Computed values

Ba$_{23}$AgW$_7$TcO$_{48}$ (F-43m, cubic) by r2SCANh -> calculated energy band gap 1.68 eV
ordered Ba$_{0.5}$Sr$_{0.5}$ZrO$_3$ (Cmmm, orthorhombic) by r2SCAN -> calculated energy band gap 3.74 eV